First-principles data

Calculations on Zn2CaF6 (P-31m, #162) with r²SCAN, harmonic yield an upper limit of the r2SCAN phonon spectrum of 491 cm⁻¹, a minimum r2SCAN phonon frequency at cell-doubling zone-boundary points (negative if imaginary) of 49 cm⁻¹, a r2SCAN ratio of the top to the bottom of the first phonon gap (1 if gapless) of 1, a one-dimensional root-mean-square displacement of fluorine at 0 K from r2SCAN of 0.0648 Å, a mean vibrational frequency of the fluorine atoms calculated with r2SCAN of 276.7 cm⁻¹ and a mean force constant of F (r2SCAN) of 101 N/m. With r²SCAN, harmonic, we obtain for Zn11NiTb (C2/m, #12) an upper limit of the r2SCAN phonon spectrum of 292 cm⁻¹, a minimum r2SCAN phonon frequency at cell-doubling zone-boundary points (negative if imaginary) of 35 cm⁻¹, a r2SCAN ratio of the top to the bottom of the first phonon gap (1 if gapless) of 1 and a C_V per unit volume at 298 K (r²SCAN, harmonic) of 2.699 MJ/(m³·K).